First-principles data

formula & symmetry & method & stiffness matrix element C$_{11}$ [GPa] & stiffness matrix element C$_{12}$ [GPa] & stiffness matrix element C$_{13}$ [GPa] & stiffness matrix element C$_{22}$ [GPa] & stiffness matrix element C$_{23}$ [GPa] & stiffness matrix element C$_{33}$ [GPa] \\
\hline
cesium tellurate & Pnma & r2SCAN & 42.6 & 11.7 & 14.1 & 28.9 & 15.5 & 35.2 \\